DFT results

* Cu3PSe2S2 [Pmn21]: DFT-r2SCAN me* 0.34 m₀
* ErKFr2Cl6 [#225]: r²SCAN+rVV10 me* 0.39 m₀
* Rb2TeAt6 [#87]: DFT-HSE06 me* 0.35 m₀
* FeGdBa2O6 [#225]: r²SCAN+U me* 0.34 m₀
* InCaSiH [#156]: rSCAN me* 0.26 m₀
* PbLa2SrO6 [#148]: DFT (LDA) me* 0.58 m₀
* CeO5Se [#15]: DFT-r2SCAN me* 36.00 m₀
* Cd4MgTe5 [#160]: SG4 me* 0.08 m₀
* Cs4Pm3HoS8 [R-3m]: r²SCAN+rVV10 me* 0.51 m₀
* AgBaAsO4 [#112]: DFT-r2SCAN me* 0.48 m₀
* HgIn2PbICl3 [Cm]: DFT-PBEsol me* 0.34 m₀
* CdLi2GeBr6 [#146]: optB88-vdW (remark: doubtful) me* 1.14 m₀